First-principles data

When a Mg<sub>Dy</sub> center in dysprosium(III) iodate (space group #14) is calculated with r2SCAN with HSE06 band edges (remark: further charges may be stable), the emission width at 300 K (electron capture at charge 0) is 0.73 eV.
When Zr on Sc's site in BaSc2Te4 (space group Pnma) (site 4c at 0.08 0.25 0.9, in the growth that favours it most) is calculated with r2SCAN+rVV10 with HSE06 band edges, the formation energy with Fermi level in mid gap is 0.01 eV.